DFT results

At the HSE06 level, MgSc2HfO6 in R3 shows a maximum phonon frequency at Γ (simulation cell) of 680.5 cm-1.